First-principles data

[r2SCAN meta-GGA] NdCoGe [P4/nmm]: electrons per atom (filled shells, Nd 5d) = 2.3, band centre from the Fermi level (filled shells, Nd 5d) = -2.08 eV, electrons per atom (filled shells, Co 3d) = 7.8, band centre from the Fermi level (filled shells, Co 3d) = -2.09 eV, electrons per atom (filled shells, Ge 4s) = 1.4, band centre from the Fermi level (filled shells, Ge 4s) = -8.88 eV
[r2SCAN meta-GGA] CuGaMgRh [Pmmm]: field gradient Vzz (Cu) = 2.80 ×10²¹ V/m², field gradient's asymmetry (Cu) = 0.13, quadrupole coupling size (Cu) = 14.9 MHz, highest NQR line (Cu) = 7.46 MHz, field gradient Vzz (Ga) = -7.21 ×10²¹ V/m², field gradient's asymmetry (Ga) = 0.08
[HSE06 hybrid DFT] Cu2S [P43212], S vacancy: transition level above valence band (0/-1) = 1.54 eV, transition level below conduction band (0/-1) = 0.20 eV
[r2SCAN meta-GGA] Co3Nb2Ru3 [Pmmm]: elastic constant (C11) = 332 GPa, elastic constant (C12) = 150 GPa, elastic constant (C13) = 175 GPa, elastic constant (C22) = 301 GPa, elastic constant (C23) = 180 GPa, elastic constant (C33) = 322 GPa